Simulation summary

* CoPd2 intermetallic (P6_3/mmc): DFT (r2SCAN) unit cell volume 83.28 Å³, number of atoms in the cell 6
* LiGaTe2 (P-4m2): PET-OMat-S (machine-learned potential) unit cell volume 121.5 Å³, number of atoms in the cell 4
* cubic CdTe: PET-OMAD-S (machine-learned potential) unit cell volume 274.1 Å³, number of formula units Z 4
* In2AsBi (I-42d): DFT (r2SCAN) unit cell volume 530.4 Å³, number of formula units Z 4, volume per atom 33.15 Å³
* CaCuZn2 intermetallic (Cmcm): DFT (r2SCAN) unit cell volume 294.7 Å³, number of formula units Z 4
* Ga6Te3SeS2 (Cm): rVV10 unit cell volume 671.9 Å³, number of formula units Z 2, volume per atom 28.00 Å³
* BaAlGaO4 (P63): hybrid DFT (HSE06) unit cell volume (Z = 2) 216.2 Å³
* Rb3As2I9 (P-3m1): r2SCAN+rVV10 unit cell volume (14 atoms) 565.7 Å³, volume per atom 40.41 Å³